[DFT (r2SCAN)] HfFeCoB2 [#119]: unit-cell volume (Z = 2) = 103.1 Å³, volume per atom = 10.31 Å³
[r2SCAN+SOC] Mg2PtPd [#65]: unit cell volume (Z = 2) = 124.0 Å³, volume per atom = 15.50 Å³
[MACE-MPA-0 (machine-learned potential)] ScCrO4 [#63]: unit-cell volume (Z = 4) = 319.2 Å³
[r2SCAN+rVV10] Ba5Ru2O9(O2) [C2/c]: conventional cell volume = 1097 Å³, number of formula units Z = 4
[r2SCAN+rVV10] sodium aurate [#12]: volume of the conventional unit cell (Z = 2) = 104.2 Å³
[r2SCAN+D4] 1T-TiTe2 [P-3m1]: unit cell volume = 83.07 Å³, number of atoms in the cell = 3
[SevenNet-l3i5 (machine-learned potential)] titanium monosilicide [#65]: volume of the conventional unit cell (4 atoms) = 58.70 Å³, volume per atom = 14.68 Å³
[MS-B86bl] HfScAs [#25]: cell volume V = 116.7 Å³, number of atoms in the cell = 6
[DFT (r2SCAN)] Ca2GaSn4 [#139]: conventional cell volume (14 atoms) = 385.8 Å³
[r2SCAN+rVV10] AgAlSiTe4 [#82]: unit-cell volume = 424.9 Å³, number of atoms in the cell = 14, volume per atom = 30.35 Å³
[DFT (r2SCAN)] Pt7Cu [#225]: unit-cell volume = 475.8 Å³, number of atoms in the cell = 32
[r2SCAN+rVV10] rhombohedral germanium(II) selenide [#160]: conventional cell volume (hexagonal axes) = 137.6 Å³, number of formula units Z = 3, volume per atom = 22.93 Å³